Simulation summary

crystal, symmetry, case, functional, compression modulus [GPa], measured
ZnY2ScC, P4/mmm, -, DFT-PBEsol, 84, -
InGa₅PBi₅, "Pmm2, No. 25", -, PET-OMat-S (machine-learned potential), 37, -
tetragonal ZrOS, P4/nmm, -, DFT-r2SCAN, 179, -
HfTi3As2, I4mm, -, DFT-r2SCAN, 148, -
SrCa19, P4/mmm, -, DFT-r2SCAN, 18, -
YMgAu4Zn2, R-3m, -, DFT-r2SCAN, 97, -
cubic lutetium(III) oxide, -, -, DFT-r2SCAN, 163, bulk modulus = 139 GPa (293 K)
K₂Na₂PoSe, "P4/nmm, No. 129", -, PET-MAD-S 1.6+D3(BJ) (machine-learned potential), 20, -
CuSO₄·5H₂O, "P1̄, No. 2", -, r2SCAN+rVV10, 39, -
HfCo₄Zn₂Ge, "P4/mmm, No. 123", lattice parameters set to HfRu₄Zn₂Ge values, DFT-r2SCAN, 14, -
CaNi₄Si₂, "P4₂/mnm, No. 136", -, MACE-MPA-0 (machine-learned potential), 127, -
MgSiP₂ (magnesium silicon phosphide), "Pna2₁, No. 33", -, DFT-r2SCAN, 78, -